We ran r²SCAN+rVV10 on FeTm6Sb2 (space group P-62m, No. 189) and found that its bulk modulus is 69 GPa. We ran r²SCAN+rVV10 on C3H12GaP (space group P2_1/m, No. 11) and found that its average electron effective mass is 0.72 mₑ. We ran r²SCAN on Y2Pt4Ga3Ge (space group P-4m2) and found that its bulk modulus is 147 GPa. We ran r²SCAN+rVV10 with HSE06 band edges on Se on Si's site in Ba2SiSe4 (space group P21/m) (in the growth that favours it most) (remark: further charges may be stable) and found that its formation energy (charge +2, Fermi level at VBM) is 0.37 eV, its formation energy (charge +1, Fermi level at VBM) is 0.79 eV, its formation energy (charge 0, Fermi level at VBM) is 1.22 eV, its formation energy (charge -1, Fermi level at VBM) is 2.98 eV, its formation energy (charge -2, Fermi level at VBM) is 4.58 eV and its formation energy (charge -3, Fermi level at VBM) is 6.87 eV. When MnLu2Se4 (space group Fd-3m, No. 227) is calculated with r²SCAN+rVV10, the calculated VBM–CBM gap is 1.60 eV. We ran r²SCAN on the neutral titanium vacancy (V_Ti) in Nb5TiC3 (space group R3, No. 146) (supercell size: 36 atoms) and found that its mean outward relaxation of the nearest neighbours around the defect is 0.075 Å and its largest host-atom relaxation distance is 0.076 Å. When Ga2B3P5 (space group Imm2) is calculated with TASK, the harmonic mean of the directional hole effective masses is 0.337 mₑ. We ran r²SCAN on the (111) surface of Ta2NbVIr4Ge4 (space group I-42m) (remark: may be polar) and found that its surface energy is 2.40 J/m². When a neutral sulfur-on-cadmium antisite (S_Cd) in CdPb2SSe2 (space group I4mm, No. 107) (30-atom cell, chemical potentials of the pure elements) is calculated with HSE (remark: doubtful: it includes the strain energy of another functional's geometry), the formation energy E_f is 3.21 eV. We ran r²SCAN, with independent particles on Ni4Cu3NdO12 (space group Im-3, No. 204) and found that its k (film, λ = 248 nm) is 1.36 and its film n at 248 nm is 1.31. When Pd7Se4 (100) [P2_12_12]/AlInN2 (010) [Pmc2_1] [wurtzite (10-10)] is calculated with r²SCAN+rVV10 (remark: this method failed a lab check: work of separation), the work of separation (WoS) is 2.18 J/m². When ZnInMg2Sr (space group I4mm, No. 107) is calculated with r²SCAN, the density is 4.039 g cm⁻³, the average distance from each atom to its closest neighbor is 2.903 Å, the lattice constant a is 4.568 Å, the c-axis lattice parameter is 12.47 Å and the ⟨d⟩ from the Zn site to its 5 NNs is 2.791 Å. We ran r²SCAN on SnInSc2 (space group P4/mmm, No. 123) and found that its volume is 22.4 A^3/atom. We ran GGA-PBEsol on PtCu3 (space group Pm-3m, No. 221) and found that its mean density of states in a window of roughly ±0.2 eV centred on E_F is 0.489 states/eV per atom, its directionally averaged bare plasma frequency is 6.625 eV and its ρ × λ (directional average) is 8.517 10⁻¹⁶ Ω m². When Y5P (space group R-3m, No. 166) is calculated with GGA-PBEsol, the E_form is -0.48 eV per atom. When a film with its surfaces parallel to the (100) planes of Ti2C (thickness of about 10 Å, with substitution of the outermost Ti by Zr) is calculated with r²SCAN, the magnetization M is 0.12 Bohr magnetons per atom. We ran r²SCAN on the neutral gadolinium vacancy (V_Gd) in pyrochlore Sn2Gd2O7 (in the gadolinium-rich limit) and found that its formation energy E_f is 14.31 eV. We ran r²SCAN on rhombohedral AlBiO3 and found that its P_s is 93.0 μC cm⁻², its ferroelectric switching barrier (upper bound) is 29.3 meV per atom, its upper bound to the double-well depth of the polar distortion is 29.3 meV per atom, its intrinsic coercive field E_c (upper bound) is 6.9 MV/cm and its excess energy of the non-polar reference phase over the polar crystal is 29.3 meV per atom. We ran r²SCAN on Zn7Ag3Cu2 (space group P2/m, No. 10) and found that its unscreened free-carrier plasma energy ħω_p is 6.96 eV, its lowest principal unscreened plasma frequency is 6.25 eV, its lowest volume plasmon energy E_p is 11.19 eV, its plasmonic figure of merit −ε′/ε″ at 633 nm is 0.92, its solar absorptance of an opaque sample is 24 % and its daylight transmission at 10 nm thickness is 20 %. We ran r²SCAN with HSE06 band edges on a titanium-on-bismuth antisite (Ti_Bi) in monoclinic Ti3Bi4O12 (Wyck. 2a, frac. coords. 0.45 0.25 0.74) and found that its E(+/0) - E_VBM is 2.95 eV and its E_CBM - E(+/0) is 0.88 eV. When Zn4Ir2La (space group I4/mmm, No. 139) is calculated with r²SCAN, the volume is 16.3 A^3/atom. We ran HSE on Ga4AlAs3N2 (space group C2) and found that its shortest Ga–neighbor distance in the first coordination shell is 1.988 Å and its distance from Ga to its farthest first-shell neighbor is 2.032 Å. We ran r²SCAN on Cu3Pt4O12 (space group Im-3) and found that its density is 9.47 g cm⁻³. When p-type conduction in BiLa3O6 (space group R-3, No. 148) is calculated with r²SCAN with spin–orbit coupling, the thermopower S with 1e+18 carriers/cm³ at 900 K is 740 μV K⁻¹, the thermopower S with 1e+19 carriers/cm³ at 900 K is 542 μV K⁻¹, the thermopower S with 1e+20 carriers/cm³ at 900 K is 343 μV K⁻¹ and the thermopower S with 1e+21 carriers/cm³ at 900 K is 133 μV K⁻¹.